DFT (PBEsol) run on LiH₂OCl (space group #63) finished: unit cell volume (40 atoms) = 428.9 Å³, volume per atom = 10.72 Å³
GAM run on Na₂H₄InO₄Br (space group #129) finished: unit cell volume (Z = 2) = 347.7 Å³
EAM (force field) run on TiW₂ (space group #139) finished: conventional cell volume (6 atoms) = 98.13 Å³
PET-OMat-S (machine-learned potential) run on RbHS (space group #11) finished: unit cell volume = 166.2 Å³, number of atoms in the cell = 6
DFT (PBE) run on YRhIn (space group #62) finished: volume of the conventional unit cell = 258.2 Å³, number of formula units Z = 4
HISS run on Hf₂Ge₂SeS (space group #99) finished: volume of the unit cell (6 atoms) = 107.2 Å³
PET-OMat-S (machine-learned potential) run on InGa₂Al₂As₅ (space group #160) finished: conventional cell volume (hexagonal axes) = 744.7 Å³, number of atoms in the cell = 30
DFT (r2SCAN) run on Zr₂CoAu (space group #123) finished: cell volume V (Z = 1) = 73.08 Å³
r²SCAN+U run on SrNp₄O₁₂ (space group #12) finished: volume of the unit cell = 584.1 Å³, number of formula units Z = 2
DFT (PBEsol) run on Si₂CGe (space group #6) finished: unit cell volume (8 atoms) = 126.5 Å³
DFT (r2SCAN) run on Li₃Si₉B₃₆C (space group #160) finished: cell volume (hexagonal axes, 147 atoms) = 1442 Å³
DFT (PBEsol) run on TaPt₂Ga (space group #225) finished: volume of the unit cell (Z = 4) = 252.6 Å³
hybrid DFT (HSE06) run on Cu₂MgS₂ (space group #164) finished: cell volume = 78.40 Å³, number of atoms in the cell = 5
WC run on TaCu₃ (space group #221) finished: cell volume = 52.97 Å³, number of atoms in the cell = 4
DFT (r2SCAN) run on RbCu5Se3 (space group Pmma) finished: unit cell volume = 357.3 Å³, number of atoms in the cell = 18
PBE+U run on Y₂FeCoO₆ (space group #14) finished: unit cell volume (Z = 2) = 220.0 Å³